First-principles data

## YbSc3(BO3)4 (space group P-1)
r2SCAN meta-GGA results
modulus of the Yb atomic spin moment with SO coupling: 0.86 μB
net μ_spin (SOC): 0.92 μB per formula unit

## PdAl2 (space group Fm-3m)
r2SCAN meta-GGA results
superconducting gap Δ: 0.061 meV
London penetration length: 28 nm
coherence length ξ: 2800 nm
Sommerfeld constant γ including the electron-phonon factor (1 + λ): 3.7 mJ/(K² mol of formula units)
N(EF) for both spins: 0.37 per eV per atom
unscreened plasma frequency: 8.5 eV

## HfPbO4 (space group I41/a)
rev-vdW-DF2 results
V/N: 12 Å³/atom

## Ti2Nb2CN3 (space group P4mm), (110) surface, 4.3 Å film
r²SCAN+rVV10 results
density of electronic states g(E) within roughly 0.2 eV on either side of the Fermi level: 0.584 states/eV per atom

## Mn3Fe2Sb(PO4)6 (space group P1), 121Sb Mössbauer spectrum
r2SCAN meta-GGA results
Sb Mössbauer isomer shift with respect to InSb: 9.47 mm/s
antimony nuclear quadrupole coupling e²Qq: -1.94 mm/s
Vzz(Sb): 4.42 ×10²¹ V/m²
Sb quadrupolar asymmetry parameter ηQ: 0.92

## HgGeF6 (space group P-1)
DD-r²SCANH with spin-orbit coupling results
calculated energy gap: 7.0 eV

## Na3Cd2AsO6 (space group C2/m), self-trapped hole polaron
r2SCAN meta-GGA results
self-trapping energy EST: 0.41 eV
height of the level above the top of the valence band: 1.05 eV
energy cost of the lattice distortion: 0.64 eV

## Sr2AgF8 (space group Immm)
r2SCAN meta-GGA results
vibrational contribution to the free energy at 50 K: 43 meV per atom
vibrational contribution to the free energy at 100 K: 41 meV per atom
vibrational contribution to the free energy at 200 K: 26 meV per atom
vibrational contribution to the free energy at 298 K: 2 meV per atom
vibrational contribution to the free energy at 600 K: -113 meV per atom
vibrational contribution to the free energy at 1000 K: -324 meV per atom

## Fe5Ga (space group C2/m)
r2SCAN meta-GGA results
V/N: 12 Å³/atom

## LiOsO2F2 (space group P21/c)
r²SCAN shifted to the HSE06 gap results
long-wavelength limit of the optical refractive index n∞: 2.70
high-frequency dielectric constant: 7.31
refractive index at 589 nm: 4.37
long-wavelength birefringence: 0.851
Δn(589 nm): 2.877
energy at which direct absorption first reaches 1 per micrometre: 2.07 eV

## Na4GeO3 (space group Cc)
r2SCAN meta-GGA results
energy above the convex hull: 14 meV per atom
cohesive energy Ec: 3.67 eV per atom
crystallographic density Dx: 2.92 g/cc

## MnPdCuGe2 (space group I-4m2)
r2SCAN meta-GGA results
V/N: 16 Å³/atom

## MgFe11O18 (space group P1)
r²SCAN+U shifted to the HSE06 gap results
calculated blueshift of the absorption onset from the bandgap: 0.10 eV
energy at which direct absorption first reaches 10 per micrometre: 1.06 eV
direct absorption coefficient at 589 nm: 3.7 per μm
limiting efficiency of a 0.5-micrometre-thick solar cell based on the direct absorption spectrum: 27.4 %

## La6CoIr2Pt (space group R3)
r2SCAN meta-GGA results
stiffness coefficient c15: -2.8 GPa

## Sc2RhGeSi (space group C2/m)
r2SCAN meta-GGA results
B0: 124 GPa

## MgAuIn (space group F-43m), (110)-oriented surface, 11.4 Å thin film
MACE-MPA-0 (machine-learned potential) results
surface energy per unit area: 0.6 J/m^2